DFT results

At the r2SCAN level, Ca₃Zr₂TaN₆ [C2/m] shows an ε_2 at 0.5 eV excluding the intraband (Drude) term of 2.6, an ε_2 at 0.75 eV excluding the intraband (Drude) term of 0.86, an ε_2 at 1 eV excluding the intraband (Drude) term of 0.43, an ε_2 at 1.25 eV excluding the intraband (Drude) term of 0.21, an ε_2 at 1.5 eV excluding the intraband (Drude) term of 0.09 and an ε_2 at 2 eV excluding the intraband (Drude) term of 0.10.

According to r2SCAN, MgZnSi [Pnma] has an ε_2 at 3 eV excluding the intraband (Drude) term of 45 and an ε_2 at 5 eV excluding the intraband (Drude) term of 5.5.

At the r2SCAN level, CaTi₄Rh₅ [P4/mmm] shows an ε_2 at 0.5 eV excluding the intraband (Drude) term of 100, an ε_2 at 0.75 eV excluding the intraband (Drude) term of 52, an ε_2 at 1 eV excluding the intraband (Drude) term of 28, an ε_2 at 1.25 eV excluding the intraband (Drude) term of 25, an ε_2 at 1.5 eV excluding the intraband (Drude) term of 21 and an ε_2 at 2 eV excluding the intraband (Drude) term of 14.

At the r2SCAN level, Cu₂GeSiAs₄ [I-4] shows an ε_2 at 3 eV excluding the intraband (Drude) term of 8.6 and an ε_2 at 5 eV excluding the intraband (Drude) term of 10.

At the r2SCAN level, MgNi₄Bi [F-43m] shows an ε_2 at 0.5 eV excluding the intraband (Drude) term of 127, an ε_2 at 0.75 eV excluding the intraband (Drude) term of 56, an ε_2 at 1 eV excluding the intraband (Drude) term of 50, an ε_2 at 1.25 eV excluding the intraband (Drude) term of 55, an ε_2 at 1.5 eV excluding the intraband (Drude) term of 36 and an ε_2 at 2 eV excluding the intraband (Drude) term of 20.

At the r2SCAN level, YbHg3 [P63/mmc] shows an ε_2 at 3 eV excluding the intraband (Drude) term of 6.9 and an ε_2 at 5 eV excluding the intraband (Drude) term of 3.3.

At the r2SCAN level, La₃Mg₃Pt₂In [P-62m] shows an ε_2 at 0.5 eV excluding the intraband (Drude) term of 81, an ε_2 at 0.75 eV excluding the intraband (Drude) term of 45, an ε_2 at 1 eV excluding the intraband (Drude) term of 40, an ε_2 at 1.25 eV excluding the intraband (Drude) term of 35, an ε_2 at 1.5 eV excluding the intraband (Drude) term of 30 and an ε_2 at 2 eV excluding the intraband (Drude) term of 16.

According to r2SCAN, MoRu3 [Pmm2] has an ε_2 at 0.5 eV excluding the intraband (Drude) term of 127, an ε_2 at 0.75 eV excluding the intraband (Drude) term of 62, an ε_2 at 1 eV excluding the intraband (Drude) term of 58, an ε_2 at 1.25 eV excluding the intraband (Drude) term of 49, an ε_2 at 1.5 eV excluding the intraband (Drude) term of 46 and an ε_2 at 2 eV excluding the intraband (Drude) term of 43.

At the r2SCAN level, Rh₆Al₂B [Fm-3m] shows an ε_2 at 0.5 eV excluding the intraband (Drude) term of 75, an ε_2 at 0.75 eV excluding the intraband (Drude) term of 52, an ε_2 at 1 eV excluding the intraband (Drude) term of 40, an ε_2 at 1.25 eV excluding the intraband (Drude) term of 26, an ε_2 at 1.5 eV excluding the intraband (Drude) term of 25 and an ε_2 at 2 eV excluding the intraband (Drude) term of 34.

According to r2SCAN, CaAu₂Zn₉ [I4₁/amd] has an ε_2 at 0.5 eV excluding the intraband (Drude) term of 102, an ε_2 at 0.75 eV excluding the intraband (Drude) term of 69, an ε_2 at 1 eV excluding the intraband (Drude) term of 43, an ε_2 at 1.25 eV excluding the intraband (Drude) term of 40, an ε_2 at 1.5 eV excluding the intraband (Drude) term of 42 and an ε_2 at 2 eV excluding the intraband (Drude) term of 25.

According to r2SCAN, bcc radium has an ε_2 at 0.5 eV excluding the intraband (Drude) term of 21, an ε_2 at 0.75 eV excluding the intraband (Drude) term of 28, an ε_2 at 1 eV excluding the intraband (Drude) term of 25, an ε_2 at 1.25 eV excluding the intraband (Drude) term of 19, an ε_2 at 1.5 eV excluding the intraband (Drude) term of 16 and an ε_2 at 2 eV excluding the intraband (Drude) term of 13.

According to r2SCAN, YZnAl₃ [I4mm] has an ε_2 at 0.5 eV excluding the intraband (Drude) term of 72, an ε_2 at 0.75 eV excluding the intraband (Drude) term of 50, an ε_2 at 1 eV excluding the intraband (Drude) term of 33, an ε_2 at 1.25 eV excluding the intraband (Drude) term of 32, an ε_2 at 1.5 eV excluding the intraband (Drude) term of 32 and an ε_2 at 2 eV excluding the intraband (Drude) term of 28.

According to r2SCAN, La₆Ru₂RhPt [R3] has an ε_2 at 0.5 eV excluding the intraband (Drude) term of 44, an ε_2 at 0.75 eV excluding the intraband (Drude) term of 33, an ε_2 at 1 eV excluding the intraband (Drude) term of 29, an ε_2 at 1.25 eV excluding the intraband (Drude) term of 29, an ε_2 at 1.5 eV excluding the intraband (Drude) term of 26 and an ε_2 at 2 eV excluding the intraband (Drude) term of 19.

According to r2SCAN+rVV10, Nd₂BiN [P4/nmm] has an ε_2 at 3 eV excluding the intraband (Drude) term of 12 and an ε_2 at 5 eV excluding the intraband (Drude) term of 9.9.

At the r2SCAN level, RbZn₃F₉ [P6/mmm] shows an ε_2 at 3 eV excluding the intraband (Drude) term of 0.05 and an ε_2 at 5 eV excluding the intraband (Drude) term of 0.04.

According to r2SCAN, HfPd₆Zn [P4/mmm] has an ε_2 at 3 eV excluding the intraband (Drude) term of 20 and an ε_2 at 5 eV excluding the intraband (Drude) term of 6.7.

At the r2SCAN level, SrMg₉Ag₂ [I4₁/amd] shows an ε_2 at 0.5 eV excluding the intraband (Drude) term of 109, an ε_2 at 0.75 eV excluding the intraband (Drude) term of 72, an ε_2 at 1 eV excluding the intraband (Drude) term of 54, an ε_2 at 1.25 eV excluding the intraband (Drude) term of 38, an ε_2 at 1.5 eV excluding the intraband (Drude) term of 27 and an ε_2 at 2 eV excluding the intraband (Drude) term of 14.

According to r2SCAN, Ti2TaB [Cmcm] has an ε_2 at 3 eV excluding the intraband (Drude) term of 17 and an ε_2 at 5 eV excluding the intraband (Drude) term of 11.

According to r2SCAN, MgNiSn₂ [Cmcm] has an ε_2 at 0.5 eV excluding the intraband (Drude) term of 51, an ε_2 at 0.75 eV excluding the intraband (Drude) term of 55, an ε_2 at 1 eV excluding the intraband (Drude) term of 56, an ε_2 at 1.25 eV excluding the intraband (Drude) term of 38, an ε_2 at 1.5 eV excluding the intraband (Drude) term of 33 and an ε_2 at 2 eV excluding the intraband (Drude) term of 24.

According to r2SCAN, Zr₃Pt₄Si₄ [Immm] has an ε_2 at 3 eV excluding the intraband (Drude) term of 16 and an ε_2 at 5 eV excluding the intraband (Drude) term of 11.

At the r2SCAN level, Sc₃PtC₄ [Immm] shows an ε_2 at 3 eV excluding the intraband (Drude) term of 8.5 and an ε_2 at 5 eV excluding the intraband (Drude) term of 8.7.

According to r2SCAN, NbRu₂Au [P4/mmm] has an ε_2 at 0.5 eV excluding the intraband (Drude) term of 23, an ε_2 at 0.75 eV excluding the intraband (Drude) term of 35, an ε_2 at 1 eV excluding the intraband (Drude) term of 35, an ε_2 at 1.25 eV excluding the intraband (Drude) term of 36, an ε_2 at 1.5 eV excluding the intraband (Drude) term of 48 and an ε_2 at 2 eV excluding the intraband (Drude) term of 51.

At the r2SCAN level, Pd8Al [I4/mmm] shows an ε_2 at 3 eV excluding the intraband (Drude) term of 9.6 and an ε_2 at 5 eV excluding the intraband (Drude) term of 5.3.

At the r2SCAN level, Y₃Mg₂Ag₃ [Immm] shows an ε_2 at 0.5 eV excluding the intraband (Drude) term of 83, an ε_2 at 0.75 eV excluding the intraband (Drude) term of 44, an ε_2 at 1 eV excluding the intraband (Drude) term of 25, an ε_2 at 1.25 eV excluding the intraband (Drude) term of 20, an ε_2 at 1.5 eV excluding the intraband (Drude) term of 17 and an ε_2 at 2 eV excluding the intraband (Drude) term of 13.

At the r2SCAN level, Sc3ZnN [Pm-3m] shows an ε_2 at 0.5 eV excluding the intraband (Drude) term of 25, an ε_2 at 0.75 eV excluding the intraband (Drude) term of 19, an ε_2 at 1 eV excluding the intraband (Drude) term of 16, an ε_2 at 1.25 eV excluding the intraband (Drude) term of 16, an ε_2 at 1.5 eV excluding the intraband (Drude) term of 12 and an ε_2 at 2 eV excluding the intraband (Drude) term of 21.

According to r2SCAN, Rh₄PdIn₅ [P4/mmm] has an ε_2 at 3 eV excluding the intraband (Drude) term of 9.4 and an ε_2 at 5 eV excluding the intraband (Drude) term of 9.0.

According to r2SCAN, WNi₂Rh [Pmmn] has an ε_2 at 3 eV excluding the intraband (Drude) term of 31 and an ε_2 at 5 eV excluding the intraband (Drude) term of 9.0.

According to r2SCAN+rVV10, BaGaBi2 [C2/c] has an ε_2 at 0.5 eV excluding the intraband (Drude) term of 18, an ε_2 at 0.75 eV excluding the intraband (Drude) term of 19, an ε_2 at 1 eV excluding the intraband (Drude) term of 17, an ε_2 at 1.25 eV excluding the intraband (Drude) term of 17, an ε_2 at 1.5 eV excluding the intraband (Drude) term of 20 and an ε_2 at 2 eV excluding the intraband (Drude) term of 22.

At the r2SCAN level, La2PtAuGe4 [Amm2] shows an ε_2 at 0.5 eV excluding the intraband (Drude) term of 79, an ε_2 at 0.75 eV excluding the intraband (Drude) term of 56, an ε_2 at 1 eV excluding the intraband (Drude) term of 39, an ε_2 at 1.25 eV excluding the intraband (Drude) term of 26, an ε_2 at 1.5 eV excluding the intraband (Drude) term of 20 and an ε_2 at 2 eV excluding the intraband (Drude) term of 17.

At the r2SCAN level, Y₃Zn₉Ge₂ [Immm] shows an ε_2 at 3 eV excluding the intraband (Drude) term of 15 and an ε_2 at 5 eV excluding the intraband (Drude) term of 8.1.

According to r2SCAN, Sc₄Pd₂AgZn [R-3m] has an ε_2 at 3 eV excluding the intraband (Drude) term of 7.7 and an ε_2 at 5 eV excluding the intraband (Drude) term of 9.1.

According to r2SCAN+rVV10, ScPTe [Pmmn] has an ε_2 at 3 eV excluding the intraband (Drude) term of 13 and an ε_2 at 5 eV excluding the intraband (Drude) term of 8.9.